Ge5Si3 (#8) | DFT-HSE06 | cell volume V 348.2 Å³ | number of atoms in the cell 16
Zr2Si4C3Ge3 (#156) | DFT (LDA) | cell volume V (12 atoms) 189.4 Å³